r²SCAN predicts that Sr2Bi2O2Se3 (C2/m, monoclinic) has a unit cell volume (18 atoms) of 446.0 Å³. GGA-PBEsol gives NbVMo2 (P4/mmm, tetragonal) a unit cell volume of 60.81 Å³ and a number of atoms in the cell of 4. r2SCAN+U+rVV10 predicts that AgCrF6 (P-1, triclinic) has a unit cell volume (Z = 1) of 99.20 Å³. Stillinger-Weber (force field) predicts that ordered HgSe0.75S0.25 (Amm2, orthorhombic) has a unit cell volume of 470.6 Å³ and a number of atoms in the cell of 16. r²SCAN gives Zn2PtO4 (P2/c) a unit cell volume (28 atoms) of 312.2 Å³ and a volume per atom of 11.15 Å³. r2SCANh gives Ca16La7BeSb8O48 (P1, triclinic) a unit cell volume of 1099 Å³ and a number of formula units Z of 1. r²SCAN gives double perovskite La2ZnRhO6 a unit cell volume (20 atoms) of 249.4 Å³. r²SCAN gives ZrMn6AlInSn4 (P-6m2, hexagonal) a unit cell volume of 241.2 Å³ and a number of atoms in the cell of 13. r2SCAN+rVV10 predicts that K2CuTaS4 (Fddd, orthorhombic) has a unit cell volume of 1642 Å³ and a number of atoms in the cell of 64. r²SCAN predicts that Ti2V2Si3Ge (Pm, monoclinic) has a unit cell volume of 113.8 Å³, a number of formula units Z of 1 and a volume per atom of 14.22 Å³. GGA-PBE predicts that SrSeO4 (F-43m) has a unit cell volume of 436.5 Å³ and a number of formula units Z of 4. GGA-PBE gives ordered Sn0.5Ge0.5 (C2/m, monoclinic) a unit cell volume (8 atoms) of 191.0 Å³. GGA-PBEsol gives AuPdSn (Imm2, orthorhombic) a unit cell volume of 115.4 Å³, a number of formula units Z of 2 and a volume per atom of 19.24 Å³. PET-MAD-S 1.6 (machine-learned potential) gives CaZn3SSe3 (P3m1, trigonal) a unit cell volume of 196.4 Å³ and a number of formula units Z of 1. vdW-DF-cx gives SnS (P21/m) a unit cell volume of 282.1 Å³ and a number of atoms in the cell of 12. MACE-MPA-0 (machine-learned potential) gives WZr4C5 (R-3m, rhombohedral) a unit cell volume (hexagonal axes, Z = 3) of 376.8 Å³.